First-principles data

[r²SCAN] Ca2Au4AlSi3 [P-4m2]: resistivity–mean free path product along the worst axis = 14.1 ×10⁻¹⁶ Ω m²
[r²SCAN] EuO [Fm-3m]: volume-normalized absorption cross section of a small nanosphere in water (400–700 nm) = 27 μm²/μm³, volume-normalized absorption cross section of a small nanosphere in water (700–1350 nm) = 11 μm²/μm³